According to r²SCAN, PbZr2O6 in P-31m has a net magnetic moment of 0.00 μB per formula unit. According to WC, Fe3Pt in R-3m has a net magnetic moment of 8.39 μB per formula unit. At the r²SCAN level, ZrP2Se6 in P4_2/m shows a net magnetic moment of 0.00 μB per formula unit. According to GGA-PBEsol, Zr36CrGe17N18 in Amm2 (remark: the magnetic order is undecided) has a net magnetic moment of 0.00 μB per formula unit. At the r²SCAN level, UReO6 in Pnma shows a net magnetic moment of 0.00 μB per formula unit. At the r²SCAN level, RbCuMnSe2 in I-4m2 shows a net magnetic moment of 0.00 μB per formula unit. According to GAM, BaFe2P2O8 in R-3 (remark: other calculations of this phase find no net moment) has a net magnetic moment of 8.00 μB per formula unit. At the HSE level, MgMnIn4Se5S3 in P1 (remark: another spin order may be lower) shows a net magnetic moment of 5.00 μB per formula unit. According to r²SCAN, LiHoIn2 in Cmcm (remark: 4f moments left out) has a net magnetic moment of 0.00 μB per formula unit. At the r²SCAN level, Sc2BeBSe in P-6m2 shows a net magnetic moment of 0.00 μB per formula unit. At the rev-vdW-DF2 level, SnReSe4 in P3m1 (remark: another spin order may be lower) shows a net magnetic moment of 0.85 μB per formula unit. At the r²SCAN level, Sc2Nb3Si3 in Cmcm shows a net magnetic moment of 0.00 μB per formula unit. According to r2SCAN+rVV10, ThGa2 in I41/amd has a net magnetic moment of 0.00 μB per formula unit. At the r²SCAN level, Ni8Al in I4/mmm shows a net magnetic moment of 4.13 μB per formula unit. At the HSE level, MgV4O10 in Amm2 shows a net magnetic moment of 0.00 μB per formula unit. At the r2SCAN+rVV10 level, PbScSnF7 in P4/nmm shows a net magnetic moment of 0.00 μB per formula unit. At the r2SCAN+U level, Mn2V3O8 in Pca2_1 shows a net magnetic moment of 13.0 μB per formula unit. At the r²SCAN level, Na2Ni2O4I in P-1 (remark: the magnetic order is undecided) shows a net magnetic moment of 0.00 μB per formula unit. At the r²SCAN level, Li3U2ZrS6 in C2/m shows a net magnetic moment of 0.00 μB per formula unit. According to TASK, KLu2FeO6 in R-3 (remark: another spin order may be lower) has a net magnetic moment of 3.0 μB per formula unit. At the r²SCAN level, Mn7Ge3O20 in Cm (remark: the magnetic order is undecided) shows a net magnetic moment of 3.0 μB per formula unit. At the r²SCAN level, AgCrSe2 (silver chromium diselenide) in R3m shows a net magnetic moment of 0.00 μB per formula unit. At the r2SCAN+rVV10 level, K3SeS2 in Immm shows a net magnetic moment of 0.00 μB per formula unit. At the HSE level, AgCl2 (silver dichloride) in P2/c shows a net magnetic moment of 0.00 μB per formula unit. At the r2SCAN+rVV10 level, CsK2CdI5 in I4/mcm shows a net magnetic moment of 0.00 μB per formula unit. At the SCAN level, Mn6Pt5Ni in Pmmm (remark: another spin order may be lower) shows a net magnetic moment of 27.51 μB per formula unit. According to PBE+D3(BJ), HfVS4 in P2/m has a net magnetic moment of 1.02 μB per formula unit. According to GGA-PBE, Ba3ClF5 in P2_1/m has a net magnetic moment of 0.00 μB per formula unit. According to r²SCAN, NaCa2AsTe4 in Cm has a net magnetic moment of 0.00 μB per formula unit. According to r2SCAN+rVV10, CsSH (cesium hydrosulfide) in P2_1/m has a net magnetic moment of 0.00 μB per formula unit. At the r²SCAN level, Ta2Nb3B4N3 in P-6m2 shows a net magnetic moment of 0.00 μB per formula unit. According to r2SCAN+rVV10, ScBr2F in Immm has a net magnetic moment of 0.00 μB per formula unit.